When Rb2CoI4 (P21/m) is calculated with r2SCAN+U+rVV10, the unit cell volume is 589.5 Å³ and the number of atoms in the cell is 14.